At the GAM level, ordered W0.75Mo0.25 (space group Pmm2) shows a unit cell volume (8 atoms) of 128.7 Å³. According to HSE06, Cu2GaAlSe4 (space group I-42m) has a unit cell volume of 351.9 Å³ and a number of atoms in the cell of 16. At the r2SCAN level, Sn2Sc6O (space group P-3m1) shows a unit cell volume of 179.3 Å³, a number of formula units Z of 1 and a volume per atom of 19.92 Å³. According to GFN1-xTB (tight binding), Si5C4Ge (space group R3m) has a unit cell volume (hexagonal axes) of 411.7 Å³ and a number of formula units Z of 3. At the PET-OMat-S (machine-learned potential) level, antiferroelectric NaCN (space group Pmmn) shows a unit cell volume of 99.93 Å³, a number of atoms in the cell of 6 and a volume per atom of 16.66 Å³. At the PBEsol level, Ta3Si5Ge (space group C2) shows a unit cell volume (18 atoms) of 261.8 Å³. At the r2SCAN level, Cu2CaSi2 (space group I4/mmm) shows a unit cell volume of 160.6 Å³, a number of formula units Z of 2 and a volume per atom of 16.06 Å³. At the LDA level, Pt2VSe4Te2 (space group C2/m) shows a unit cell volume (18 atoms) of 389.3 Å³ and a volume per atom of 21.63 Å³.